Formula; Symmetry; Functional; Result; experiment
TbRhBi; P63mc; r²SCAN; "orientationally averaged coefficient of linear thermal expansion αL at 300 K from fully quasiharmonic r²SCAN calculations 14.8 ×10⁻⁶ K⁻¹; absolute ratio of negative- to positive-Grüneisen mode contributions to thermal expansion at 300 K, calculated with r²SCAN 0.0 %"; -
inverse Heusler Fe2CoSi; F-43m; r²SCAN; "orientationally averaged coefficient of linear thermal expansion αL at 300 K from fully quasiharmonic r²SCAN calculations 11.6 ×10⁻⁶ K⁻¹; absolute ratio of negative- to positive-Grüneisen mode contributions to thermal expansion at 300 K, calculated with r²SCAN 0.0 %"; -
epsilon-CoSi; -; r²SCAN; "orientationally averaged coefficient of linear thermal expansion αL at 300 K from fully quasiharmonic r²SCAN calculations 9.0 ×10⁻⁶ K⁻¹; absolute ratio of negative- to positive-Grüneisen mode contributions to thermal expansion at 300 K, calculated with r²SCAN 0.0 %"; linear thermal expansion coefficient 11.1 10⁻⁶/K (293 to 1073 K)
Tm1 Zn3; Pnma; r²SCAN; "orientationally averaged coefficient of linear thermal expansion αL at 300 K from fully quasiharmonic r²SCAN calculations 17.1 ×10⁻⁶ K⁻¹; absolute ratio of negative- to positive-Grüneisen mode contributions to thermal expansion at 300 K, calculated with r²SCAN 0.0 %; product of the modulus of elasticity E and the squared mean coefficient of linear thermal expansion at 300 K from r²SCAN 30.7 J/(m³ K²)"; -